First-principles data

Ti3MoN2 [Imm2]; DFT (PBEsol); unit-cell volume (Z = 2) 146.5 Å³; volume per atom 12.21 Å³
ZnCd3Te4 [Pmm2]; AM05; unit-cell volume 266.4 Å³; number of formula units Z 1